r²SCAN run on Ba3SnO4 (Pmn21, no. 31) finished: maximum electronic contribution to the Pockels coefficient = 0.51 pm/V
r²SCAN run on orthorhombic Bi4Ti3O12 (Aea2, no. 41) finished: maximum electronic contribution to the Pockels coefficient = 1.77 pm/V